non-crystalline Si-Ca-O-N (cation ratio Si:Ca = 95:5, N/(N+O) = 0.9) by DFT-r2SCAN (remark: a learned potential made the glass) -> static dielectric constant 9.138
tetragonal Ga4Au3AgBa2 in P-4m2 by DFT-r2SCAN -> interband part of Im ε(ω) at a photon energy of 0.5 eV 79, interband part of Im ε(ω) at a photon energy of 0.75 eV 40, interband part of Im ε(ω) at a photon energy of 1 eV 28, interband part of Im ε(ω) at a photon energy of 1.25 eV 27, interband part of Im ε(ω) at a photon energy of 1.5 eV 26, interband part of Im ε(ω) at a photon energy of 2 eV 17
cubic WLuBa2O6 in Fm-3m by PET-OMAD-S (machine-learned potential) -> average volume per atom 14.4 Å3/atom
monoclinic PdSeO3 in P21/m, negative charge carriers (e⁻) by r2SCAN+SOC (remark: The undoped crystal's own electrons and holes change the coefficient by 10 μV/K or more up to 10¹⁸ per cm³ at 900 K, and the second set's often at heavier doping and lower temperature too. Those values hang on the gap, and on giving electrons and holes the same relaxation time. r2SCAN usually makes a gap too narrow. HSE06 gives these bands a gap of 2.80 eV) -> Seebeck coefficient (1e+18 cm⁻³ doping, 900 K) -757 uV/K, Seebeck coefficient (1e+19 cm⁻³ doping, 900 K) -606 uV/K, Seebeck coefficient (1e+20 cm⁻³ doping, 900 K) -409 uV/K, Seebeck coefficient (1e+21 cm⁻³ doping, 900 K) -215 uV/K
orthorhombic Ga3Zn2Mg3 in Cmcm by DFT-r2SCAN -> enthalpy of formation -0.12 eV atom⁻¹
Ba2HgAsP in Cmc21 by DFT-r2SCAN -> average volume per atom 31.8 Å3/atom
half-Heusler IrNbGe by MACE-MPA-0 (machine-learned potential) -> lowest ω_opt(Γ) (< 0 if imaginary) 155.4 cm⁻¹
triclinic ordered Ga1.75Al0.25O3 in P-1, magnesium-for-gallium substitution, Wyckoff position 2i (0.28, 0.04, 0.04) by r2SCAN with HSE06 band edges (remark: further charges may be stable) -> (0/1-) level relative to the valence band maximum 1.30 eV, (0/1-) level's depth below the conduction band minimum 3.08 eV
cubic ordered In0.125Ga0.875As in F-43m, hydrogen interstitial by DFT-HSE06 -> (1+/1-) level relative to the valence band maximum 0.86 eV, (1+/1-) level's depth below the conduction band minimum 0.19 eV
non-crystalline hafnium-silicon-nitrogen-oxygen (18.2 at.% Hf, 18.2 at.% Si, 18.2 at.% N and 45.5 at.% O), fluorine interstitial, site-averaged, E_F − E_VBM = 0, F2 molecules as the reservoir by DFT-r2SCAN (remark: the same calculation in HSE06 failed its lab check in oxides; a learned potential made the glass) -> E_f (q = 0) -2.36 eV, E_f (q = -1) -2.06 eV
CaSnO3 in R-3, Sr substituting for Ca, 1 in 6 by DFT-PBEsol -> substitution energy 0.39 eV
monoclinic Pt3LuBa4O12 in C2/m by DFT-r2SCAN -> magnetization M 0.05 μB/atom